formula; space group; theory; result
Na2BrF; P4/mmm, tetragonal; PBEsol; conventional cell volume (4 atoms) 82.28 Å³
rhombohedral LaCoO3; -; r2SCAN+U; "conventional cell volume (hexagonal axes) 347.4 Å³; number of formula units Z 6"
CaYPd4Mg2; P-6m2; r2SCAN; "conventional cell volume (Z = 1) 158.6 Å³; volume per atom 19.82 Å³"
ordered Al0.5Ga1.5Si2O7; P1, triclinic; SevenNet-0 (machine-learned potential); "conventional cell volume 249.7 Å³; number of atoms in the cell 22; volume per atom 11.35 Å³"
Mg4Ag2Zn; R-3m, rhombohedral; r2SCAN; conventional cell volume (hexagonal axes, 21 atoms) 412.0 Å³
Na2PbTiO4; I-4m2; MACE-MPA-0 (machine-learned potential); "conventional cell volume 221.3 Å³; number of formula units Z 2"
Sr2TiNbO6; P4/mmm, tetragonal; PBE; "conventional cell volume (10 atoms) 128.5 Å³; volume per atom 12.85 Å³"
CaZn15S16; P3m1, trigonal; r2SCANh; conventional cell volume (32 atoms) 646.1 Å³
CsS; P-6m2; rSCAN; conventional cell volume (4 atoms) 158.0 Å³
InGaAl2P4; P3m1; LDA; "conventional cell volume 169.1 Å³; number of formula units Z 1; volume per atom 21.13 Å³"
ordered Hf0.5Zr0.5SiSe4; I-4, tetragonal; HSE06; "conventional cell volume 521.9 Å³; number of atoms in the cell 24"
ZrSi; Pm-3m; MACE-MPA-0 (machine-learned potential); conventional cell volume (Z = 1) 37.03 Å³